Task: estimate the r²SCAN result for M-type gadolinium orthotantalate.
Answer: volume of the conventional unit cell 303.4 Å³ and number of atoms in the cell 24

Q: What does LDA give for wurtzite cadmium(II) selenide?
A: The volume of the conventional unit cell is 111.1 Å³, the number of formula units Z is 2 and the volume per atom is 27.76 Å³.